DFT results

DFT (r2SCAN) run on Zr₂Rh₃Cu₄ (C2/m) finished: Cu–Cu nearest-neighbor distance = 2.61 angstrom, Rh–Rh nearest-neighbor distance = 2.64 angstrom, Zr–Rh nearest-neighbor distance = 2.64 angstrom, Rh–Cu nearest-neighbor distance = 2.66 angstrom
DFT (r2SCAN) run on Sr₂Pt₃AgAs₄ (P4̄m2) finished: Pt–As nearest-neighbor distance = 2.49 angstrom, Ag–As nearest-neighbor distance = 2.66 angstrom, Sr–As nearest-neighbor distance = 3.36 angstrom
DFT (r2SCAN) run on PdAuF5 (C2/c) finished: Pd–F nearest-neighbor distance = 1.96 angstrom, Au–F nearest-neighbor distance = 2.07 angstrom
DFT (r2SCAN) run on RbSrGe2 (Cmcm) finished: Ge–Ge nearest-neighbor distance = 2.54 angstrom, Sr–Ge nearest-neighbor distance = 3.30 angstrom, Rb–Ge nearest-neighbor distance = 3.61 angstrom
DFT (r2SCAN) run on ordered YAs₀.₅P₀.₅ (P4/mmm) finished: Y–As nearest-neighbor distance = 2.88 angstrom, Y–P nearest-neighbor distance = 2.88 angstrom
r²SCAN+rVV10 run on Cs₂PbNpS₄ (P2/m) finished: Np–S nearest-neighbor distance = 2.67 angstrom, Pb–S nearest-neighbor distance = 2.96 angstrom, Cs–S nearest-neighbor distance = 3.39 angstrom
r²SCAN+rVV10 run on Ac2NI2Cl (Ibam) finished: Ac–N nearest-neighbor distance = 2.47 angstrom, Ac–Cl nearest-neighbor distance = 3.05 angstrom, Ac–I nearest-neighbor distance = 3.43 angstrom
DFT (r2SCAN) run on Ca2NiRuSi2 (P-4m2) finished: Ni–Si nearest-neighbor distance = 2.37 angstrom, Ru–Si nearest-neighbor distance = 2.37 angstrom, Ca–Si nearest-neighbor distance = 3.04 angstrom
DFT (r2SCAN) run on Zn₆InGa₈ (R3̄) finished: Zn–Ga nearest-neighbor distance = 2.61 angstrom, In–Ga nearest-neighbor distance = 2.93 angstrom
DFT (r2SCAN) run on Y₂Ni₄ZnSn₃ (P4̄m2) finished: Ni–Sn nearest-neighbor distance = 2.45 angstrom, Ni–Zn nearest-neighbor distance = 2.48 angstrom, Y–Sn nearest-neighbor distance = 3.24 angstrom
DFT (r2SCAN) run on ErMoC₂ (Pnma) finished: Mo–C nearest-neighbor distance = 2.01 angstrom, Er–C nearest-neighbor distance = 2.43 angstrom
DFT (r2SCAN) run on SrIrCuGe₂ (I4̄m2) finished: Cu–Ge nearest-neighbor distance = 2.46 angstrom, Ir–Ge nearest-neighbor distance = 2.46 angstrom, Sr–Ge nearest-neighbor distance = 3.29 angstrom
DFT (r2SCAN) run on CsRb₂AgF₅ (Immm) finished: Ag–F nearest-neighbor distance = 2.19 angstrom, Rb–F nearest-neighbor distance = 2.75 angstrom, Cs–F nearest-neighbor distance = 3.22 angstrom
DFT (r2SCAN) run on Pt3Au (R-3m) finished: Au–Au nearest-neighbor distance = 2.80 angstrom, Pt–Pt nearest-neighbor distance = 2.80 angstrom
DFT (r2SCAN) run on ordered MgIn₂.₅Ga₀.₅ (Cmcm) finished: In–Ga nearest-neighbor distance = 2.81 angstrom, Mg–Ga nearest-neighbor distance = 2.85 angstrom, In–In nearest-neighbor distance = 3.13 angstrom
DFT (r2SCAN) run on TaPd₆Ag₃ (P2₁/m) finished: Ta–Pd nearest-neighbor distance = 2.58 angstrom, Pd–Pd nearest-neighbor distance = 2.72 angstrom, Pd–Ag nearest-neighbor distance = 2.79 angstrom
DFT (r2SCAN) run on In₅Ga₂Sn₄ (C2/m) finished: Ga–Sn nearest-neighbor distance = 2.81 angstrom, In–Ga nearest-neighbor distance = 3.04 angstrom, In–In nearest-neighbor distance = 3.08 angstrom
r²SCAN+rVV10 run on La₃Y₂ScTe₆ (C2/m) finished: Sc–Te nearest-neighbor distance = 2.96 angstrom, Y–Te nearest-neighbor distance = 3.06 angstrom, La–Te nearest-neighbor distance = 3.20 angstrom
r²SCAN+rVV10 run on Cs₂Pu₂ZrS₆ (C2/m) finished: Zr–S nearest-neighbor distance = 2.60 angstrom, Pu–S nearest-neighbor distance = 2.79 angstrom, Cs–S nearest-neighbor distance = 3.45 angstrom
r²SCAN+rVV10 run on ordered SnSb₀.₅As₀.₅ (R3m) finished: Sn–As nearest-neighbor distance = 2.84 angstrom, Sn–Sb nearest-neighbor distance = 3.05 angstrom
DFT (r2SCAN) run on Y₂Ni₂Al (Immm) finished: Ni–Ni nearest-neighbor distance = 2.52 angstrom, Ni–Al nearest-neighbor distance = 2.53 angstrom, Y–Ni nearest-neighbor distance = 2.87 angstrom
r²SCAN+rVV10 run on Tl₃Cr₂SbSe₆ (C2/m) finished: Cr–Se nearest-neighbor distance = 2.57 angstrom, Sb–Se nearest-neighbor distance = 2.80 angstrom, Tl–Se nearest-neighbor distance = 3.16 angstrom
DFT (r2SCAN) run on Eu₅SiO₄Cl₆ (C2/c) finished: Si–O nearest-neighbor distance = 1.63 angstrom, Eu–O nearest-neighbor distance = 2.42 angstrom, Eu–Cl nearest-neighbor distance = 2.85 angstrom
DFT (r2SCAN) run on Hf2NbZn2 (C2/m) finished: Zn–Zn nearest-neighbor distance = 2.64 angstrom, Nb–Zn nearest-neighbor distance = 2.73 angstrom, Hf–Nb nearest-neighbor distance = 2.82 angstrom